First-principles data

r2SCAN+rVV10 run on Tl3Re2NBr10 (space group I4/mmm) finished: E_f = -0.64 eV atom⁻¹
r2SCAN run on Tl2Sb2O(PO4)2 (space group P1) finished: E_f = -1.80 eV atom⁻¹
r2SCAN run on Ba2AcSbO6 (space group R-3) finished: E_f = -2.81 eV atom⁻¹
r2SCAN run on orthorhombic Sn2Au4Y3Si2 (space group Immm) finished: E_f = -0.76 eV atom⁻¹
HSE06+D3 run on rhombohedral ordered Cd0.5Zn0.5Se0.5S0.5 (space group R3m) finished: E_f = -0.79 eV atom⁻¹
r2SCAN run on orthorhombic K5As3O10 (space group P212121) finished: E_f = -1.80 eV atom⁻¹
r2SCAN run on cubic ScY3O (space group Pm-3m) finished: E_f = -1.19 eV atom⁻¹
r2SCAN run on tetragonal SnCa4Sb (space group P4/mmm) finished: E_f = -0.87 eV atom⁻¹